First-principles data

Calculations on Br<sub>4</sub>Cl<sub>3</sub>SV<sub>3</sub> (Cm) with r²SCAN+U+rVV10 yield a m<sub>e</sub>* along c of 6.0 mₑ and an electron effective mass along the b axis of 24 mₑ.